{"compound": "eulytite (bismuth orthosilicate)", "method": "r2SCAN", "specific heat at 300 K [J/(g K)]": 0.310}